Computed values

According to r²SCAN+rVV10, Mg₂GeSe₄ (space group I4̄2m) (T = 300 K) has a 50% quantile of the κ_L-weighted phonon frequency distribution of 38 cm^-1 and a 90% quantile of the κ_L-weighted phonon frequency distribution of 106 cm^-1.
According to r²SCAN, MgRh₆Ga₅ intermetallic (space group Immm) has a real dielectric function ε_1(633 nm) of 3.6 and an imaginary part of the relative permittivity at 633 nm of 16.
According to r²SCAN + SOC, valence-band holes in monoclinic Li₂ZrO₃ (space group C2/c) has a maximum power factor divided by relaxation time at 300 K of 22 ×10¹⁰ W/(m K² s), a maximum power factor divided by relaxation time at 600 K of 43 ×10¹⁰ W/(m K² s) and a maximum power factor divided by relaxation time at 900 K of 49 ×10¹⁰ W/(m K² s).
At the r²SCAN level, La₂Y₃Mg₂ intermetallic (space group Cmmm) shows a lanthanum electric field gradient (V_zz) of -8.83 ×10²¹ V/m², a quadrupole asymmetry parameter for lanthanum of 1, a magnitude of the La quadrupole coupling constant of 44.0 MHz, a highest nuclear quadrupole resonance frequency of lanthanum of 8.41 MHz, a magnesium electric field gradient (V_zz) of 0.24 ×10²¹ V/m² and a quadrupole asymmetry parameter for magnesium of 0.28.